Computed values

DFT-r2SCAN gives Co₄TiZr [F4̄3m] a unit cell volume (24 atoms) of 317.8 Å³.
SCAN gives SbAs [R3m] a unit cell volume (hexagonal axes) of 153.2 Å³ and a number of formula units Z of 3.
DFT (LDA) predicts that MgPb₃O [Pm3̄m] has a unit cell volume (Z = 1) of 118.3 Å³.
DFT-r2SCAN predicts that PbAuSb [F4̄3m] has a unit cell volume of 329.8 Å³, a number of atoms in the cell of 12 and a volume per atom of 27.48 Å³.
DFT (LDA) gives Rh₂FeGe [Fm3̄m] a unit cell volume (Z = 4) of 206.4 Å³.
DFT (LDA) gives CaSrBaF₆ [Imm2] a unit cell volume of 277.4 Å³, a number of atoms in the cell of 18 and a volume per atom of 15.41 Å³.
DFT-r2SCAN gives ZnBa₂H₆ [P3̄m1] a unit cell volume (9 atoms) of 120.5 Å³.
DFT-r2SCAN gives LiCd4As3 [Cm] a unit cell volume of 383.5 Å³, a number of atoms in the cell of 16 and a volume per atom of 23.97 Å³.
DFT-r2SCAN predicts that TaScLuLiO₆ [R3] has a unit cell volume (hexagonal axes, 30 atoms) of 355.2 Å³.
DFT-HSE06 predicts that CuAu₂Fe [P4/mmm] has a unit cell volume of 61.32 Å³ and a number of formula units Z of 1.
AM05 gives alpha-MnSO₄ a unit cell volume (Z = 4) of 293.5 Å³.
SevenNet-0 (machine-learned potential) predicts that Sn₂AlCuO₆ [R3] has a unit cell volume (hexagonal axes) of 339.7 Å³, a number of formula units Z of 3 and a volume per atom of 11.32 Å³.
DFT-r2SCAN gives Zr8Co3Au [C222] a unit cell volume (Z = 2) of 460.8 Å³.
DFT-r2SCAN predicts that BeSiN2 [P41212] has a unit cell volume (16 atoms) of 138.4 Å³.
DFT-r2SCAN predicts that KInSe2 [I-42d] has a unit cell volume of 524.0 Å³ and a number of formula units Z of 4.
MACE-MPA-0 (machine-learned potential) gives B2 InTe a unit cell volume (2 atoms) of 57.10 Å³.